Y5CN4 (I4/mmm) / r2SCAN meta-GGA / formation energy per atom -1.56 eV/atom
C10H21ClCuN3Si (P-1) / r²SCAN+rVV10 / formation energy per atom -0.20 eV/atom
LaMgSn2 (I-42m) / r²SCAN+SOC (remark: The undoped crystal's own electrons and holes change the coefficient by 10 μV/K or more up to 10²¹ per cm³ at 300 K, up to 10²¹ at 600 K and up to 10²¹ at 900 K, and the second set's often at heavier doping and lower temperature too. Those values hang on the overlap, and on giving electrons and holes the same relaxation time. r2SCAN can close a real gap. HSE06 gives these bands no gap) / intrinsic S at 300 K 4 uV/K / intrinsic S at 600 K 9 uV/K / intrinsic S at 900 K 17 uV/K
LiY2MnS5 (Cmc21) / r2SCAN meta-GGA / formation energy per atom -1.83 eV/atom
KAg3Cd(CN)6 (P312) / r²SCAN shifted to the HSE06 gap / n(E ⊥ c) at 589 nm 1.77 / RI at 589 nm (along c) 1.88
TaAs (103)/Ta2B (101) / r²SCAN+rVV10 / work of separation 3.34 J m-2 / minimum interfacial distance 2.25 angstrom / contact potential difference Φ(TaAs) − Φ(Ta2B) 1.24 eV
Ba2CaSnSe4 (P2/m) / r²SCAN+rVV10 / elastic constant C46 14.1 GPa
MnAu2 (I4/mmm), with the lattice vectors of TiAu2 / HSE06 hybrid DFT / lowest q = 0 optical phonon frequency ν_opt (minus sign if imaginary) 103.6 1/cm
FeReAu2Ga4 (P2/m), superlattice, 2/2 stacking / HISS / density of states N(E) averaged over approximately EF ± 0.4 eV 0.249 states/eV per atom / spin polarization near EF 4.27 % / max. atomic spin moment ms 2.558 μB
Hf3TiRh4As4 (P-43m) / r2SCAN meta-GGA / lowest q = 0 optical phonon frequency ν_opt (minus sign if imaginary) 113.7 1/cm
C40 NbSi2 (P6222) / r2SCAN meta-GGA / Vzz(Nb) 2.57 ×10²¹ V/m² / electric field gradient asymmetry η at the niobium nucleus 0.93 / absolute value of eQV_zz/h at the niobium nucleus 19.9 MHz / position of the highest-frequency peak in the niobium NQR spectrum 3.07 MHz / Vzz(Si) -2.59 ×10²¹ V/m² / electric field gradient asymmetry η at the silicon nucleus 0.53
Li2TiVO4 (P2/m) / r²SCAN+U / energy separation to the next valence band of the same spin 0.12 eV
La2Zn3Sn3 (Pmmm) / r2SCAN meta-GGA / orbital-resolved DOS at EF for La 5d (eV⁻¹ per La atom) 0.60 / orbital-resolved DOS at EF for La 4f (eV⁻¹ per La atom) 0.13 / orbital-resolved DOS at EF for Zn 3d (eV⁻¹ per Zn atom) 0.007 / orbital-resolved DOS at EF for Sn 5s (eV⁻¹ per Sn atom) 0.045 / orbital-resolved DOS at EF for Sn 5p (eV⁻¹ per Sn atom) 0.35
RhGeO4 (Cmmm) / r2SCAN meta-GGA / density of states N(E) averaged over approximately EF ± 0.2 eV 0.480 states/eV per atom
V4MnRu (Cmmm) / r2SCAN meta-GGA / Vzz(Mn) -1.38 ×10²¹ V/m² / electric field gradient asymmetry η at the manganese nucleus 0.09 / absolute value of eQV_zz/h at the manganese nucleus 11.0 MHz / position of the highest-frequency peak in the manganese NQR spectrum 3.30 MHz / Vzz(Ru) -2.31 ×10²¹ V/m² / electric field gradient asymmetry η at the ruthenium nucleus 0.09
BaRh2Ga2 (I4/mmm) / r2SCAN meta-GGA / absorptive part ε2 of the interband dielectric function averaged from 800 to 2500 nm 35
Ca3Ag8Al (R3m) / r2SCAN meta-GGA / shortest Ag–Ag distance 2.79 angstrom / dNN(Ag–Al) 3.09 angstrom / dNN(Ca–Ag) 3.14 angstrom
CsLiHgF6 (P312), (11-20) surface plane, film thickness 5.5 Å / GGA-PBEsol (remark: doubtful: the cells may differ in a second way, such as a distortion that only some of them made, so their differences needn't come from the stated change) / calculated Eg 0.71 eV
TaVGe4 (C2/m) / r2SCAN meta-GGA / average Bader volume per Ta atom 14.7 Å^3 / average Bader volume per V atom 10.8 Å^3 / average Bader volume per Ge atom 16.6 Å^3
I-4 BAsO4(100) on F-43m ZnS(110) / r²SCAN+rVV10 with HSE06 band edges / barrier height for holes going from BAsO4 to ZnS -3.79 eV / barrier height for electrons going from ZnS to BAsO4 -0.448 eV
Fe3CoPt4 (Pmma) / r2SCAN meta-GGA / Vzz(Co) -3.75 ×10²¹ V/m² / electric field gradient asymmetry η at the cobalt nucleus 0.30 / absolute value of eQV_zz/h at the cobalt nucleus 38.1 MHz / position of the highest-frequency peak in the cobalt NQR spectrum 8.09 MHz
AgMn3(H2AsO4)(AsO4)2 (C2/c) / HSE06 hybrid DFT / calculated direct gap Eg^dir 3.28 eV
CsPbLaF6 (Imm2), (013) surface plane / r2SCAN meta-GGA / surface energy γ 0.25 J m-2
BaS3O9 (P21), CB electrons / HSE06+SOC (remark: The electrons are so heavy that they may hop rather than move in bands, which the calculation assumes) / Seebeck coefficient at 600 K and a carrier concentration of 1e+18 cm⁻³ -764 uV/K / Seebeck coefficient at 600 K and a carrier concentration of 1e+19 cm⁻³ -566 uV/K / Seebeck coefficient at 600 K and a carrier concentration of 1e+20 cm⁻³ -367 uV/K / Seebeck coefficient at 600 K and a carrier concentration of 1e+21 cm⁻³ -162 uV/K
Y2TeO6 (P212121) / r2SCAN meta-GGA / dNN(Te–O) 1.90 angstrom / dNN(Y–O) 2.23 angstrom
Fe2PdPt4Cu (P4mm) / r2SCAN meta-GGA / DOS at EF 0.72 per eV per atom
BaCa4Cu2N4 (P4/ncc) / r2SCAN meta-GGA / slope of Eg versus pressure -9.0 meV/GPa / calculated slope of Eg versus the natural logarithm of volume 0.63 eV / calculated aV (lowest direct gap) 0.55 eV / modulus of hydrostatic compression 69.5 GPa
TlIn5Se7 (P21/m) / G0W0@r²SCAN (with r²SCAN's spin-orbit coupling added) / calculated lowest direct energy gap at the G0W0 level including spin–orbit interaction 0.96 eV / calculated minimum direct gap minus fundamental gap from G0W0 with spin-orbit coupling 0.00 eV
C7H6N6O6 (P-1) / r²SCAN+rVV10 / elastic constant C11 36.1 GPa / elastic constant C12 15.3 GPa / elastic constant C13 19.9 GPa / elastic constant C22 25.9 GPa / elastic constant C23 15.4 GPa / elastic constant C33 41.2 GPa
La2Ni3AlSn4 (P-4m2) / r2SCAN meta-GGA / absolute value of eQV_zz/h at the aluminum nucleus 5.22 MHz / position of the highest-frequency peak in the aluminum NQR spectrum 1.57 MHz
InVO(PO4) (P-1) / r²SCAN+U / average phonon frequency of the In atoms 132 1/cm / average phonon frequency of the V atoms 304 1/cm / average phonon frequency of the P atoms 641 1/cm / average phonon frequency of the O atoms 504 1/cm
cubic CdSe (110)/SrBi2O4 (100), coincidence cell 2 / r²SCAN+rVV10 / work of separation 0.290 J m-2 / minimum interfacial distance 2.26 angstrom / interfacial dipole shift 1.18 eV